Calculated properties

When Mg3SSeTe in Imm2, orthorhombic is calculated with LDA, the unit cell volume is 321.2 Å³ and the number of formula units Z is 2. When Tm(OH)2Cl in Pnma, orthorhombic is calculated with r²SCAN+rVV10, the volume of the conventional unit cell (Z = 4) is 269.0 Å³. We ran PBEsol on YNi2Ga in R-3m, rhombohedral and found that its volume of the unit cell (hexagonal axes, Z = 3) is 193.7 Å³ and its volume per atom is 16.14 Å³. When huntite-type neodymium ferroborate is calculated with r²SCAN+U, the unit-cell volume (hexagonal axes, Z = 3) is 612.0 Å³. When Cs4Mg3Br2Cl8 in Cmce, orthorhombic is calculated with r²SCAN, the unit-cell volume (68 atoms) is 2122 Å³ and the volume per atom is 31.20 Å³. When Al7Se10 in R32, rhombohedral is calculated with HSE06, the unit cell volume (hexagonal axes) is 2678 Å³ and the number of atoms in the cell is 102. When Sc2ZrAuCu2Al3 in Amm2, orthorhombic is calculated with AM05, the volume of the unit cell (Z = 2) is 305.9 Å³. We ran r²SCAN+rVV10 on Zr2TiPtS8 in P2/m, monoclinic and found that its unit cell volume is 252.2 Å³, its number of formula units Z is 1 and its volume per atom is 21.01 Å³. We ran HSE06 on Pb2CdHgSe4 in I-42m, tetragonal and found that its cell volume is 551.6 Å³, its number of formula units Z is 2 and its volume per atom is 34.48 Å³. When Ti2O3 in R-3c is calculated with GFN1-xTB (tight binding), the unit cell volume (hexagonal axes) is 284.1 Å³ and the number of formula units Z is 6. When Ga4SbAs3 in Cm, monoclinic is calculated with r²SCAN, the cell volume (16 atoms) is 387.7 Å³. We ran HSE06 on CsTlK2I4 in P2/m, monoclinic and found that its volume of the unit cell is 390.9 Å³ and its number of formula units Z is 1. We ran BLYP+D3 on wurtzite gallium phosphide in P6_3mc, hexagonal and found that its volume of the unit cell (4 atoms) is 85.93 Å³. We ran PBEsol on LaNiO3 in R-3c, rhombohedral and found that its unit-cell volume (hexagonal axes) is 328.1 Å³ and its number of atoms in the cell is 30. When InSeS in P2_1/c, monoclinic is calculated with r²SCAN+rVV10, the unit cell volume (12 atoms) is 309.8 Å³ and the volume per atom is 25.82 Å³. When InB3O6 in C2 is calculated with r²SCAN, the unit-cell volume (20 atoms) is 240.0 Å³. When Pt2NiRu3 in R3m is calculated with PET-OMat-S (machine-learned potential), the conventional cell volume (hexagonal axes, Z = 3) is 299.5 Å³. When HfW5N6 in P-31m is calculated with PBE, the unit cell volume (12 atoms) is 125.5 Å³. When CdHg4Se5 in I-4m2 is calculated with PET-OMat-S (machine-learned potential), the volume of the conventional unit cell is 612.8 Å³ and the number of formula units Z is 2. When hexagonal close-packed aluminum is calculated with r²SCAN, the volume of the unit cell is 32.07 Å³, the number of atoms in the cell is 2 and the volume per atom is 16.03 Å³. When Ca2Ga3Ge in Cm, monoclinic is calculated with r²SCAN, the cell volume V is 254.4 Å³ and the number of atoms in the cell is 12. We ran r²SCAN+rVV10 on RbYbInTe3 in Cmcm and found that its cell volume V (Z = 4) is 872.9 Å³ and its volume per atom is 36.37 Å³. We ran r²SCAN on Pb2TiRuO6 in P4/mmm (remark: doubtful) and found that its unit-cell volume is 122.8 Å³ and its number of formula units Z is 1. We ran PET-MAD-S 1.6 (machine-learned potential) on CrVO4-type GaPO4 in Cmcm and found that its conventional cell volume is 248.1 Å³ and its number of formula units Z is 4.